Computed values

When orthorhombic HfCoZn2 (No. 59) is calculated with r2SCAN, the max. atomic-sphere spin moment ms is 1.22 Bohr magnetons.

When monoclinic BaPd2In2 (No. 12) is calculated with r2SCAN, the number of 5p electrons per barium atom in filled states is 6.0, the occupied Ba 5p band center relative to the Fermi level is -13.74 eV, the number of 4d electrons per palladium atom in filled states is 9.4, the occupied Pd 4d band center relative to the Fermi level is -2.87 eV, the number of 5s electrons per indium atom in filled states is 1.3 and the occupied In 5s band center relative to the Fermi level is -5.63 eV.

When Sr2NiPtN (P4/mmm) is calculated with r2SCAN, the Ni quadrupolar coupling magnitude is 10.6 MHz, the highest Ni NQR frequency is 5.30 MHz, the electric field gradient Vzz at N is -2.18 ×10²¹ V/m², the asymmetry parameter η of the N EFG tensor is 0.00, the N quadrupolar coupling magnitude is 1.08 MHz and the highest N NQR frequency is 0.809 MHz.

When triclinic Fe3AlInSi3 (No. 2) ((001) biaxial strain, ε = +2%) is calculated with HSE06 (remark: doubtful: two programs disagree under PBEsol), the total energy per atom referenced to zero strain is 10.86 meV atom⁻¹.

We ran r²SCAN+rVV10 shifted to the HSE06 gap on monoclinic Mg3Se2S (No. 9) and found that its refractive index in the long-wavelength limit is 2.05, its ε∞ is 4.22, its refractive index n (λ = 589 nm) is 2.13, its long-wavelength refractive-index anisotropy is 0.000, its refractive-index anisotropy at 589 nm is 0.000 and its reciprocal dispersive power is 20.

When orthorhombic V3Cr13 (No. 38) is calculated with r²SCAN + SOC, the spin-only magnetisation is 0.06 T.

When orthorhombic LaCoSi2 (No. 63) is calculated with r2SCAN, the Co quadrupolar coupling magnitude is 13.8 MHz and the highest Co NQR frequency is 2.67 MHz.

We ran r2SCAN on tetragonal Pd6GeSb (No. 123) and found that its number of 5s electrons per antimony atom in filled states is 1.6, its occupied Sb 5s band center relative to the Fermi level is -10.15 eV, its number of 5p electrons per antimony atom in filled states is 3.0 and its occupied Sb 5p band center relative to the Fermi level is -5.19 eV.

We ran r2SCAN on orthorhombic MnAu3Al (No. 63) and found that its Au–Al nearest-neighbor distance is 2.71 Å and its Mn–Au nearest-neighbor distance is 2.73 Å.

We ran DD-RSH-CAM on Ti_Zn in zinc-blende ZnTe and found that its zero-phonon line for electron capture in charge state +1 is 1.95 eV, its lattice relaxation energy for electron capture by the +1 charge state is 0.25 eV, its average phonon energy for electron capture in charge state +1 is 20 meV, its lower limit on the Huang–Rhys factor for electron capture by a center of charge +1 is 12.3, its classical nonradiative multiphonon (NMP) barrier for electron capture in charge state +1 is 2.86 eV and its Eem (radiative e⁻ capture, initial charge +1) is 1.69 eV.

When triclinic GaS2 (No. 2) is calculated with r²SCAN+rVV10, the phonon cutoff frequency is 473 cm⁻¹, the average phonon frequency ⟨ω⟩ is 228 cm⁻¹, the θD (from mean phonon frequency) is 438 K, the largest phonon DOS gap is 53 cm⁻¹, the ZPE is 42.4 meV atom⁻¹ and the heat capacity per unit mass at constant volume and 298 K is 0.494 J/g·K.

When HfTa2Pt2S10 (C2/m) (at 4.5 GPa) is calculated with r²SCAN+D3(BJ), the atomic volume is 18.3 Å^3/atom.

When conduction electrons in rhombohedral Te4O9 (No. 148) is calculated with HSE06 + SOC, the Seebeck coefficient at room temperature and a carrier concentration of 1e+18 cm⁻³ is -508 μV K⁻¹, the Seebeck coefficient at room temperature and a carrier concentration of 1e+19 cm⁻³ is -312 μV K⁻¹, the Seebeck coefficient at room temperature and a carrier concentration of 1e+20 cm⁻³ is -133 μV K⁻¹ and the Seebeck coefficient at room temperature and a carrier concentration of 1e+21 cm⁻³ is -36 μV K⁻¹.

We ran r2SCAN on rhombohedral Mg6RuZn12 (No. 148) and found that its perceptual lightness L* is 88, its colour parameter a* is -1, its b* (CIELAB color) is 2 and its chroma (C*ab) is 2.

When Sn3GeTe4 (Amm2) is calculated with vdW-DF, the atomic volume is 37.4 Å^3/atom.

When monoclinic Sr4MnCuO6 (No. 12) is calculated with HSE06, the enthalpy of formation is -2.30 eV per atom.